{"formula": "Y6P5S", "sg": "C2/m", "xc": "DFT (r2SCAN)", "bare conduction-electron plasma energy Ep [eV]": 3.48, "energy of the lowest plasmon mode [eV]": 1.07, "energy width of the transparent range above the plasmon [eV]": 0.51, "solar-weighted absorptance of an optically thick sample [%]": 64, "visible light transmission (VLT) through a 10 nm film [%]": 45, "energy width ΔE of the hyperbolic window [eV]": 0.00}
{"formula": "LaSnSi", "sg": "Cmcm", "xc": "DFT (r2SCAN)", "bare conduction-electron plasma energy Ep [eV]": 4.06, "minimum unscreened plasma energy over polarizations [eV]": 1.70, "energy of the lowest plasmon mode [eV]": 13.15, "−ε1/ε2 at 633 nm": 0.10, "solar-weighted absorptance of an optically thick sample [%]": 45, "visible light transmission (VLT) through a 10 nm film [%]": 29}